First-principles data

With r2SCAN, we obtain for Au2 La8 Pt1 in C2/m a colour CIELAB (L*) of 85, a colour CIELAB (a*) of -1, a colour CIELAB (b*) of 4 and a colour CIELAB (C*) of 4. With r2SCAN, we obtain for Ba3 Cu4 P4 in P-3m1 a colour CIELAB (L*) of 62, a colour CIELAB (a*) of 6, a colour CIELAB (b*) of -2 and a colour CIELAB (C*) of 7. Calculations on Ag1 Cl2 F2 Rb2 in I4/mmm with r2SCAN yield a colour CIELAB (L*) of 33, a colour CIELAB (a*) of -2, a colour CIELAB (b*) of -4 and a colour CIELAB (C*) of 4. Calculations on Ir3 Si4 Zr2 in Cmce with r2SCAN yield a colour CIELAB (L*) of 75, a colour CIELAB (a*) of -1, a colour CIELAB (b*) of 5 and a colour CIELAB (C*) of 5.